rhombohedral Zn₅Se₄S (R3m, no. 160) | r²SCAN | main Raman peak position 95 cm-1 | area percentage of the strongest Raman peak 15 | absolute Raman efficiency of the dominant peak 9.4 ×10⁻⁹ per cm per sr | combined scattering efficiency of all Raman-active modes 62 ×10⁻⁹ per cm per sr | mean optical dielectric constant 6.21
orthorhombic TeF₄ (P2₁2₁2₁, no. 19) | r²SCAN+rVV10 and r²SCAN | main Raman peak position 634 cm-1 | area percentage of the strongest Raman peak 35 | absolute Raman efficiency of the dominant peak 220 ×10⁻⁹ per cm per sr | combined scattering efficiency of all Raman-active modes 640 ×10⁻⁹ per cm per sr | mean optical dielectric constant 2.70
Cu3NbSeS3 (R3m) | r²SCAN | main Raman peak position 416 cm-1 | area percentage of the strongest Raman peak 27 | absolute Raman efficiency of the dominant peak 1200 ×10⁻⁹ per cm per sr | combined scattering efficiency of all Raman-active modes 4400 ×10⁻⁹ per cm per sr | mean optical dielectric constant 6.35
rhombohedral Bi₂ScInO₆ (bismuth scandium indium oxide) (R3, no. 146) | r²SCAN | main Raman peak position 76 cm-1 | area percentage of the strongest Raman peak 24 | absolute Raman efficiency of the dominant peak 720 ×10⁻⁹ per cm per sr | combined scattering efficiency of all Raman-active modes 3000 ×10⁻⁹ per cm per sr | mean optical dielectric constant 5.36